Computed values

At the MACE-MPA-0 (machine-learned potential) level, Ag2SnSb in Fm-3m shows a unit cell volume (Z = 4) of 371.9 Å³. At the DFT-r2SCAN level, ZrOS in P213 shows a unit cell volume of 187.4 Å³ and a number of atoms in the cell of 12. At the BEEF-vdW level, YScCu2Ge2 in P3m1 shows a unit cell volume of 108.0 Å³ and a number of atoms in the cell of 6. At the DFT-r2SCAN level, SrAg2Al in R-3m shows a unit cell volume (hexagonal axes) of 296.3 Å³, a number of formula units Z of 3 and a volume per atom of 24.69 Å³. According to r2SCAN+U, manganese hafnium fluoride (MnHfF6) in Fm-3m has a unit cell volume (32 atoms) of 556.2 Å³. At the DFT-HSE06 level, Ta2Mo4C3N3 in P3m1 shows a unit cell volume (Z = 1) of 121.7 Å³. At the DFT-HSE06 level, K15Zr8ClO24 in P1 shows a unit cell volume of 875.5 Å³ and a number of formula units Z of 1. According to DFT-PBE, α-RbAlF4 in P4/mbm has a unit cell volume (Z = 2) of 175.1 Å³. At the DFT-r2SCAN level, hafnium tantalum aluminum carbide (Hf2Ta2AlC3) in P6_3/mmc shows a unit cell volume (16 atoms) of 215.0 Å³. At the PET-OMAD-S (machine-learned potential) level, BeZnGe2N4 in Aem2 shows a unit cell volume of 328.5 Å³, a number of atoms in the cell of 32 and a volume per atom of 10.27 Å³. At the DFT-HSE06 level, cadmium beryllium oxide (CdBeO2) in I-42d shows a unit cell volume of 165.6 Å³, a number of atoms in the cell of 16 and a volume per atom of 10.35 Å³. At the DFT-r2SCAN level, potassium magnesium copper sulfide (KMgCuS2) in P2/c shows a unit cell volume of 236.1 Å³ and a number of atoms in the cell of 10. According to DFT-PBE, TaNbCN in R3m has a unit cell volume (hexagonal axes) of 133.5 Å³ and a number of atoms in the cell of 12. According to DFT-PBE, rock-salt InAs in Fm-3m has a unit cell volume (Z = 4) of 190.2 Å³ and a volume per atom of 23.77 Å³. At the DFT-PBEsol level, intermetallic Zr3Pd4Bi4 in I-42m shows a unit cell volume of 522.4 Å³ and a number of atoms in the cell of 22. At the DFT (LDA) level, AlB2N2P in P3m1 shows a unit cell volume (Z = 1) of 55.59 Å³ and a volume per atom of 9.265 Å³. According to DFT-HSE06, MgHg2Se2Te in Imm2 has a unit cell volume (Z = 2) of 365.7 Å³. At the r2SCAN+U level, V9O10 in P-1 shows a unit cell volume (19 atoms) of 195.9 Å³ and a volume per atom of 10.31 Å³. At the DFT-r2SCAN level, In(OH)3 in R-3 shows a unit cell volume (hexagonal axes, 84 atoms) of 761.9 Å³. According to SevenNet-0 (machine-learned potential), copper silver oxide (Cu3AgO4) in Fmmm has a unit cell volume (Z = 4) of 387.3 Å³. According to MACE-MPA-0 (machine-learned potential), Sn3N2P2 in Pm has a unit cell volume of 289.1 Å³ and a number of atoms in the cell of 14. According to PET-OMAD-S (machine-learned potential), CuAgBr2 in R3m has a unit cell volume (hexagonal axes, 12 atoms) of 298.6 Å³. According to DFT-r2SCAN, Hf2N2S in P-3m1 has a unit cell volume of 70.60 Å³ and a number of formula units Z of 1. According to DFT (LDA), Li2TlAsS4 in I-42m has a unit cell volume (Z = 2) of 330.3 Å³ and a volume per atom of 20.64 Å³. According to r2SCAN+rVV10, AgGaO2 in Pna21 has a unit cell volume of 214.4 Å³ and a number of formula units Z of 4. At the DFT-PBEsol level, Ta3Ru4Cu in Pmmm shows a unit cell volume (8 atoms) of 118.3 Å³. At the r2SCAN+rVV10 level, tantalum molybdenum arsenide (TaMoAs) in P4/nmm shows a unit cell volume of 100.7 Å³ and a number of atoms in the cell of 6. At the DFT-r2SCAN level, intermetallic LuYBi2 in C2/m shows a unit cell volume (Z = 2) of 245.6 Å³. At the DFT-HSE06 level, intermetallic GdRu2 in Fd-3m (remark: not the ground state) shows a unit cell volume of 423.6 Å³ and a number of formula units Z of 8. According to PET-OMat-S (machine-learned potential), intermetallic CdZn in Pm-3m has a unit cell volume of 39.71 Å³ and a number of formula units Z of 1. At the DFT-HSE06 level, LaCoNiGa5 in Imm2 shows a unit cell volume of 269.6 Å³, a number of formula units Z of 2 and a volume per atom of 16.85 Å³. At the DFT-r2SCAN level, La2O2(O2) in Immm shows a unit cell volume (Z = 2) of 198.2 Å³.